Simulation summary

| Crystal | Symmetry | Method | Remark | Result |
|---|---|---|---|---|
| Ag3AuSn4Sb4 | P-43m | HISS | - | volume of the unit cell (Z = 1) 316.7 Å³ |
| TiMoRu3Ni3 | P4mm, #99 | PBEsol | - | volume of the conventional unit cell (Z = 1) 101.4 Å³ |
| CdMnH2Cl8 | C2/m, #12 | r2SCAN+U+rVV10 | - | unit-cell volume (24 atoms) 523.2 Å³ |
| HgBeC4N4S4 | I-4, #82 | r2SCAN+SOC | - | cell volume V 541.7 Å³; number of atoms in the cell 28 |
| CsRbCd2MnTe4 | Ima2, #46 | r2SCAN+rVV10 | - | unit-cell volume 1297 Å³; number of atoms in the cell 36 |
| Na3Ca2BiO6 | Fddd, #70 | r2SCAN+rVV10 | - | unit-cell volume 1264 Å³; number of atoms in the cell 96; volume per atom 13.17 Å³ |
| Ti2ZnIn2 | Cmmm, #65 | r2SCAN | - | conventional cell volume 188.6 Å³; number of atoms in the cell 10 |
| W4Ru3 | R3m, #160 | MACE-MPA-0 (machine-learned potential) | - | unit cell volume (hexagonal axes, 21 atoms) 317.0 Å³; volume per atom 15.09 Å³ |
| FeMoF5 | C2/c, #15 | r2SCAN+U | - | volume of the conventional unit cell 404.9 Å³; number of atoms in the cell 28 |
| Na4CdO3 | Imm2, #44 | r2SCAN | - | conventional cell volume 238.6 Å³; number of atoms in the cell 16; volume per atom 14.91 Å³ |
| R8 Ge | R-3 | PET-OMat-S (machine-learned potential) | - | unit-cell volume (hexagonal axes) 520.1 Å³; number of atoms in the cell 24 |
| Y4GeBiSe2 | P2/m, #10 | PET-OMAD-S (machine-learned potential) | - | unit cell volume (Z = 1) 202.4 Å³ |
| Ta7NbN6 | C2/m | HSEsol | - | cell volume (28 atoms) 320.7 Å³; volume per atom 11.45 Å³ |
| SbPO4 | Cmcm, #63 | SevenNet-l3i5 (machine-learned potential) | - | unit cell volume (Z = 4) 345.8 Å³; volume per atom 14.41 Å³ |
| Cd2HgS2Se | Imm2, #44 | PBEsol | - | unit cell volume (Z = 2) 313.7 Å³ |
| NpAl3 | Pm-3m, #221 | LDA | not the ground state | unit cell volume (4 atoms) 72.74 Å³ |
| BiNbO4 | C2/c | LAK | doubtful: this method may have relaxed the cell to another structure than the given one | conventional cell volume 333.1 Å³; number of atoms in the cell 24 |
| CaIrPd | Imma, #74 | PET-OMat-S (machine-learned potential) | - | cell volume V 223.2 Å³; number of formula units Z 4; volume per atom 18.60 Å³ |
| LuCu3O4 | Pm-3n, #223 | r2SCAN | - | unit cell volume (Z = 2) 171.5 Å³ |
| Cu3Al2InSe6 | C2 | PET-MAD-S 1.6+D3(BJ) (machine-learned potential) | - | unit-cell volume (24 atoms) 525.0 Å³ |
| BaLaI5 | C2/c, #15 | PET-OMat-S (machine-learned potential) | - | unit cell volume (28 atoms) 1162 Å³ |
| NaRh3Mn2O8 | R3m | PBE+U | - | unit cell volume (hexagonal axes, 42 atoms) 501.9 Å³ |
| LiCu3O2 | R-3m, #166 | PBE | - | unit cell volume (hexagonal axes, Z = 3) 238.0 Å³ |
| PbY2F8 | C2/m | r2SCAN | - | volume of the conventional unit cell (Z = 2) 295.5 Å³ |
| wurtzite GaN | P63mc | PET-MAD-S 1.6+D3(BJ) (machine-learned potential) | - | unit cell volume (4 atoms) 45.07 Å³; volume per atom 11.27 Å³ |
| Ni(NO3)2 | P-1 | r2SCAN+U+rVV10 | - | conventional cell volume 385.6 Å³; number of atoms in the cell 36 |
| La3RhPd | P2_1/c, #14 | r2SCAN | - | volume of the conventional unit cell (20 atoms) 569.8 Å³ |
| monoclinic Fe3Se4 | C2/m | MACE-MPA-0 (machine-learned potential) | - | cell volume V (14 atoms) 229.1 Å³ |
| warwickite-type MgGaO(BO3) | - | r2SCAN | - | unit-cell volume 262.4 Å³; number of atoms in the cell 28; volume per atom 9.370 Å³ |
| B5N3Sb2 | Imm2, #44 | r2SCAN | - | unit cell volume 221.8 Å³; number of formula units Z 2 |
| TbTiSi | P4/nmm, #129 | r2SCAN | - | unit cell volume 124.6 Å³; number of formula units Z 2 |
| NaNbO2 | P6_3/mmc, #194 | HSE06 | - | unit cell volume 86.48 Å³; number of atoms in the cell 8; volume per atom 10.81 Å³ |